| Formula | Space group | Case | Functional | Remark | Result |
|---|---|---|---|---|---|
| tetragonal CaY$_{5}$Ag$_{4}$ | P4/mmm | - | r2SCAN meta-GGA | - | imaginary part of the interband dielectric function at 0.5 eV 101; imaginary part of the interband dielectric function at 0.75 eV 44; imaginary part of the interband dielectric function at 1 eV 25; imaginary part of the interband dielectric function at 1.25 eV 17; imaginary part of the interband dielectric function at 1.5 eV 13; imaginary part of the interband dielectric function at 2 eV 6.8 |
| cubic Sr$_{6}$In$_{2}$O | Fm-3m | - | r2SCAN meta-GGA | - | net magnetization 0.15 μ_B/atom |
| monoclinic Y$_{4}$N$_{2}$S$_{3}$ | C2/m | - | r2SCAN meta-GGA | - | ΔE(VB1–VB2) 0.65 eV |
| 4H-silicon carbide | - | p-type conduction | HSE06+SOC | - | (PF/τ)_max (300 K) 14 ×10¹⁰ W/(m K² s); (PF/τ)_max (600 K) 38 ×10¹⁰ W/(m K² s); (PF/τ)_max (900 K) 64 ×10¹⁰ W/(m K² s) |
| tetragonal YScRuPt | P4mm | - | r2SCAN meta-GGA | - | DOS at the Fermi level (SOC included) 0.25 per eV per atom; cohesive energy per atom with spin-orbit coupling (SOC) 5.74 eV per atom |
| cubic MnCoNiSi | F-43m | - | r2SCAN meta-GGA | - | ΔE$_{f}$ -0.46 eV per atom |
| monoclinic SrPdPtBi$_{2}$ | P2$_{1}$/m | - | r2SCAN+rVV10 | - | palladium 4d occupation number per atom 9.5; centroid of the occupied Pd 4d PDOS (E$_{F}$ = 0) -2.90 eV; platinum 5d occupation number per atom 9.2; centroid of the occupied Pt 5d PDOS (E$_{F}$ = 0) -3.31 eV; bismuth 6s occupation number per atom 1.8; centroid of the occupied Bi 6s PDOS (E$_{F}$ = 0) -11.24 eV |
| amorphous In$_{0.1429}$Ga$_{0.1429}$Zn$_{0.1429}$O$_{0.5714}$ | - | substitutional Ca on the Zn site (CaZn) | HSE06 hybrid DFT | this method failed its lab check; a learned potential made the glass; the carrier often lies away from the defect | σ of ε(+1/0) − E$_{VBM}$ over sites 0.25 eV |
| Ba2Zr7O16 | R-3 | Cl on O's site, site 18f at 0.01 0.27 0.96 | r2SCAN with HSE06 band edges | further charges may be stable | (0/+) thermodynamic transition level above the valence band edge 4.67 eV; (0/+) thermodynamic transition level below the conduction band edge 0.76 eV |
| orthorhombic ScWO$_{4}$ | Cmmm | - | HSE06 hybrid DFT | - | mean atomic volume 11.5 Å³/atom |
| monoclinic SrAg$_{2}$CuF$_{6}$ | P2$_{1}$/c | - | r2SCAN meta-GGA | - | N$_{V}$ (300 K) 7.5e+20 cm⁻³; splitting between the top valence band and the next same-spin band 0.00 eV; ΔE to VB top of opposite spin 0.20 eV |
| cubic Ir$_{21}$B$_{6}$Sn$_{2}$ | Fm-3m | at 20 GPa | PET-MAD-S 1.6 (machine-learned potential) | - | mean atomic volume 12.2 Å³/atom |